1. H8N2S2Si4 (No. 15): M06-SX calculated bandgap energy 4.7 eV